HSE06 gives C4H4N2 (P21/c) a calculated E_g of 4.01 eV.
MGGAC gives Be2Si2P3As (P1) (P1 ordering, 58% unlike pairs) a calculated E_g of 1.17 eV.
r²SCAN+rVV10 gives CPONCl2 (P21/c) a calculated E_g of 4.00 eV.
HSE06 gives C18H24Cl2N4O2 (P-1) a calculated E_g of 4.61 eV.
HSE06 predicts that Rb2Pd3ZrS6 (Fmmm) has a calculated E_g of 2.19 eV.
PBEsol predicts that AlGaS2Te (Pmm2) (2 + 2 superlattice) has a calculated E_g of 2.18 eV.
HSE06 predicts that NaSbSeS (R3m) has a calculated E_g of 1.38 eV.
r2SCAN gives CaMg2F6 (C2/m) a calculated E_g of 7.96 eV.
PBEsol predicts that CaMn2NP (Cmcm) has a calculated E_g of 0.00 eV.
HSE06 predicts that PbTl2Mg (P4/nmm) has a calculated E_g of 0.00 eV.
HSE06 gives AlBa2SbSe5 (Cmc21) a calculated E_g of 1.92 eV.
HSE06 gives ZnCuP (R3m) a calculated E_g of 0.16 eV.